Within HSE06, the (100) facet of Sc2PdSi2 (scandium palladium silicide) (space group P4/mbm, No. 127) (6.3 Å film) is found to have a density of states within about 0.2 eV of the Fermi level of 0.529 states/eV per atom. C12H16Fe2N4O2S2 (space group Cc, No. 9) was studied in r2SCAN+rVV10, where its nearest neighbours (H–C) equals 1.09 Å, its nearest neighbours (C–O) equals 1.16 Å, its nearest neighbours (N–C) equals 1.17 Å, its nearest neighbours (Fe–C) equals 1.73 Å and its nearest neighbours (C–S) equals 1.82 Å. Within r2SCAN+rVV10, Nd3Bi7 (space group Immm) is found to have a nearest neighbours (Bi–Bi) of 3.19 Å and a nearest neighbours (Nd–Bi) of 3.26 Å. KAg5F6 (potassium silver fluoride) (space group C2/m, No. 12) was studied in r2SCAN, where its hole mass (at 2° from [10−1]) equals 1.1 m_e, its hole mass (at 6° from [101]) equals 11 m_e and its hole mass (along b) equals 19 m_e. Within r2SCAN, La3Ga2Si2 (lanthanum gallium silicide) (space group C2/m, No. 12) is found to have a mean Bader charge (La) of 1.30 e, a mean Bader charge (Ga) of -0.74 e and a mean Bader charge (Si) of -1.21 e. Ga3AlAsSb3 (space group Pmm2, No. 25) (+2.4% biaxial strain in the (100) plane, other dimensions held) was studied in PBEsol, where its energy relative to the unstrained cell equals 11.73 meV/atom and its mean in-plane stress, positive in tension equals 2.667 GPa. Within r2SCAN+U+rVV10, FePdCl5 (iron palladium chloride) (space group C2/c, No. 15) is found to have a mean Bader basin volume (Fe) of 11.7 Å³, a mean Bader basin volume (Pd) of 19.2 Å³ and a mean Bader basin volume (Cl) of 30.2 Å³. SiGe(001) contacted by Rh3Se8 was studied in r2SCAN, where its interface energy equals 0.64 J/m². Holes in CrO2F2 (space group P21/c) was studied in r2SCAN + SOC (remark: The holes are so heavy that they may hop rather than move in bands, which the calculation assumes), where its highest power factor over relaxation time (600 K) equals 5.6 ×10¹⁰ W/(m K² s) and its highest power factor over relaxation time (900 K) equals 4.9 ×10¹⁰ W/(m K² s). Mo2Te3 (molybdenum telluride) (space group P-1, No. 2) was studied in r2SCAN+rVV10, where its volume equals 26.5 Å³/atom. Within HSE06, V6NiP (vanadium nickel phosphide) (space group Pm-3, No. 200) is found to have a net magnetic moment of 0.53 μB/atom. Within HSE06, the (100) surface of Zr2PtNi2 (space group P4/mbm) (3.4 Å film) is found to have a calculated band gap of 0.00 eV. Cs2LiInI4 (cesium lithium indium iodide) (space group P2/m, No. 10) was studied in r2SCAN (remark: without LO-TO splitting), where its highest zone-center phonon frequency equals 135 cm-1. Cu2CdGeTe2Se2 (space group C2, No. 5) was studied in r2SCAN + SOC (remark: The undoped crystal's own electrons and holes change the coefficient by 10 μV/K or more up to 10¹⁸ per cm³ at 300 K, up to 10¹⁹ at 600 K and up to 10²⁰ at 900 K, and the second set's often at heavier doping and lower temperature too. Those values, of which some even have their sign reversed, hang on the gap, and on giving electrons and holes the same relaxation time. r2SCAN usually makes a gap too narrow. HSE06 gives these bands a gap of 0.69 eV), where its undoped conductivity over relaxation time (third, 300 K) equals 0.053 ×10¹⁸ per Ω m s, its undoped conductivity over relaxation time (third, 600 K) equals 0.53 ×10¹⁸ per Ω m s and its undoped conductivity over relaxation time (third, 900 K) equals 1.7 ×10¹⁸ per Ω m s. Within r2SCAN+U, Sr4MnFe3O12 (strontium manganese iron oxide) (space group Im-3m, No. 229) is found to have a log moment slope with log volume of 0.49 and a hydrostatic bulk modulus of 157 GPa. Cu2SnTe3 (copper tin telluride) (space group P21/m, No. 11) was studied in LDA, where its density of states within about 0.4 eV of the Fermi level equals 0.493 states/eV per atom.